First-principles data

GaInP₂ (Cmmm) was studied in LDA, where its cell volume V equals 375.3 Å³, its number of atoms in the cell equals 16 and its volume per atom equals 23.46 Å³.

AuCu₂PSe₄ (I4̄2m) was studied in r2SCAN, where its unit-cell volume equals 345.6 Å³, its number of formula units Z equals 2 and its volume per atom equals 21.60 Å³.

Within r2SCAN, Zr3NiAl3Ge2 (P-62m) is found to have a unit cell volume (9 atoms) of 151.8 Å³.

W₃ReS₄Se₄ (R3m) was studied in PBE+D3(BJ), where its unit-cell volume (hexagonal axes, 36 atoms) equals 653.8 Å³ and its volume per atom equals 18.16 Å³.

TiCoFrOF₅ (Imma) was studied in r²SCAN+U, where its cell volume equals 567.4 Å³ and its number of formula units Z equals 4.

ScInN2 (P2/m) was studied in PBEsol, where its conventional cell volume (12 atoms) equals 142.1 Å³ and its volume per atom equals 11.84 Å³.

VCrAgO₄ (P1̄) was studied in r²SCAN+U, where its unit cell volume equals 473.3 Å³ and its number of formula units Z equals 6.

Within PET-OMat-S (machine-learned potential), Cd₃Sn₂Se₃Te₂ (R3m) is found to have a unit cell volume (hexagonal axes) of 1073 Å³ and a number of atoms in the cell of 30.

Within r²SCAN+U, CrRbF₅ (P4/m) is found to have a volume of the unit cell of 115.4 Å³ and a number of formula units Z of 1.

MgLaAsI₂ (P2/m) was studied in r²SCAN+rVV10, where its unit cell volume (Z = 2) equals 336.6 Å³ and its volume per atom equals 33.66 Å³.

Within LDA, Fe2NiPd (P4/nmm) is found to have a unit cell volume (8 atoms) of 92.52 Å³.

Within MACE-MPA-0 (machine-learned potential), Bi₂AlGa (P3m1) is found to have a unit cell volume of 132.1 Å³ and a number of formula units Z of 1.